Calculated properties

- Ag3F4 in I4/mmm: HSE06 hybrid DFT calculated energy gap for one spin direction 2.45 eV
- magnesium germanide (MgGe<sub>64</sub>) in P-43m, #215, ISPIN = 1: r2SCAN meta-GGA atomic volume 22.9 Å3/atom